DFT results

ZnAmPO (space group R-3m, no. 166) by r2SCAN -> unit cell volume (hexagonal axes) 414.2 Å³, number of atoms in the cell 24, volume per atom 17.26 Å³
sulvanite Cu3VS4 (space group P-43m) by r2SCAN -> unit cell volume 155.5 Å³, number of atoms in the cell 8
Rh2IrGdGe2 (space group Imma, no. 74) by PBE+U -> unit cell volume 415.7 Å³, number of formula units Z 4, volume per atom 17.32 Å³
CuNb3O8 (space group P-1) by PBEsol -> unit cell volume (Z = 2) 327.8 Å³, volume per atom 13.66 Å³
Al3CuY2 (space group P3m1, no. 156) by HSEsol -> unit cell volume 121.4 Å³, number of formula units Z 1, volume per atom 20.24 Å³
Al2Te3 (space group I41md, no. 109) by PBEsol -> unit cell volume (20 atoms) 688.8 Å³
SrBaF2Br2 (space group R-3m, no. 166) by vdW-DF-C09 -> unit cell volume (hexagonal axes) 469.7 Å³, number of formula units Z 3
Rb2InBiBr5Cl (space group P1) by PET-MAD-S 1.6 (machine-learned potential) -> unit cell volume 388.3 Å³, number of atoms in the cell 10